DFT results

With TM, we obtain for Cu2AgVTe4 in P-42m, No. 111 an energy of formation of -0.15 eV/atom.